formula & symmetry & theory & volume of the conventional unit cell [Å³] & number of formula units Z & volume per atom [Å³] \\
\hline
Pd4CdSi2 & No. 136 & r2SCAN meta-GGA & 216.9 & 2 & 15.49 \\